First-principles data

Compound	Symmetry	Case	Functional	Remark	Result
Ba2LaNbO6	C2/m	F on O's site, site 4i at 0.27 0 0.2	r2SCAN with HSE06 band edges	further charges may be stable	zero phonon line (hole capture at charge 0) 4.22 eV; relaxation energy (hole capture at charge 0) 0.88 eV; mean phonon energy (hole capture at charge 0) 81 meV; lower bound on the Huang Rhys factor (hole capture at charge 0) 11.0; classical barrier to nonradiative capture (hole capture at charge 0) 3.14 eV; emission peak if radiative (hole capture at charge 0) 3.33 eV
rhombohedral Cs2AcIO6	R-3m	-	r2SCAN with spin–orbit coupling	-	r2SCAN gap with the coupling 2.99 eV
monoclinic Mg2PbHg3Se3Te3	Cm	-	WC	doubtful: it includes the strain energy of another functional's geometry	energy of formation -0.49 eV per atom
CdAsP	C2	-	r2SCAN+rVV10	-	calculated band gap 0.86 eV
Sr2MgTeO6	C2/m	Li on Sr's site	r2SCAN with HSE06 band edges	-	zero phonon line (electron capture at charge 0) 3.51 eV; relaxation energy (electron capture at charge 0) 1.16 eV; mean phonon energy (electron capture at charge 0) 57 meV; lower bound on the Huang Rhys factor (electron capture at charge 0) 20.3; classical barrier to nonradiative capture (electron capture at charge 0) 1.19 eV; emission peak if radiative (electron capture at charge 0) 2.35 eV
non-crystalline tin gallium indium oxide (Sn0.39Ga0.37In0.24O1.695)	-	-	r2SCAN with HSE06's shift	a learned potential made the glass	refractive index at 633 nm 2.045
triclinic Ho2Zn(SO4)2(TeO3)2	P-1	at 300 K	DFT (r2SCAN)	-	frequency below which heat is carried in 100 nm grains (50%) 47 cm-1; frequency below which heat is carried in 100 nm grains (90%) 235 cm-1
monoclinic LiMnBr4	P2/m	-	r2SCAN+U+rVV10	-	nearest neighbours (Mn–Br) 2.47 Å; nearest neighbours (Li–Br) 2.60 Å
monoclinic MnCrS4	P2/m	-	r2SCAN+rVV10	-	nearest neighbours (Mn–S) 2.34 Å; nearest neighbours (Cr–S) 2.36 Å
orthorhombic CaEuAu2Ge2	Imm2	-	DFT (r2SCAN)	-	electrons per atom (filled shells, Ge 4s) 1.5; band centre from the Fermi level (filled shells, Ge 4s) -8.98 eV; electrons per atom (filled shells, Ge 4p) 3.2; band centre from the Fermi level (filled shells, Ge 4p) -3.25 eV
Ta4RhPt3	C2/m	-	DFT (r2SCAN)	-	states at the Fermi level 0.56 per eV per atom
CaLa2HfAs4	P2/m	-	r2SCAN+rVV10	-	shear modulus 48.2 GPa; Young's modulus 120 GPa; Poisson ratio 0.24; density 6.44 g/cm³; hydrostatic bulk modulus 77.5 GPa; universal anisotropy index 0.78
hexagonal Sc2MnFe3	P63/mmc	-	DFT (r2SCAN)	-	interband ε2 (0.5 eV) 99; interband ε2 (0.75 eV) 60; interband ε2 (1 eV) 35; interband ε2 (1.25 eV) 30; interband ε2 (1.5 eV) 27; interband ε2 (2 eV) 22
triclinic C15H8Cl4N2O	P-1	-	r2SCAN+rVV10	-	nearest neighbours (H–N) 1.05 Å; nearest neighbours (C–H) 1.08 Å; nearest neighbours (C–O) 1.24 Å; nearest neighbours (C–N) 1.30 Å; nearest neighbours (C–C) 1.38 Å; nearest neighbours (C–Cl) 1.72 Å
monoclinic La(CN2)Br	P21/m	-	DFT (r2SCAN)	-	lattice thermal conductivity along a at 300 K by the Boltzmann equation in r2SCAN 4.32 W/(m K); lattice thermal conductivity along b at 300 K by the Boltzmann equation in r2SCAN 3.99 W/(m K); lattice thermal conductivity along c at 300 K by the Boltzmann equation in r2SCAN 3.08 W/(m K); free path beyond which half of the heat is carried at 300 K by the Boltzmann equation in r2SCAN 18.9 nm; mean lattice thermal conductivity with one isotope of each element at 300 K by the Boltzmann equation in r2SCAN 3.79 W/(m K); share of the heat-carrying phonons' scattering that is by four-phonon collisions at 300 K by the Boltzmann equation in r2SCAN 8.7 %
cubic Mg3HgTe4	P-43m	-	r2SCAN with spin–orbit coupling	-	undoped carriers of each sign (900 K) 1.1e+16 per cm³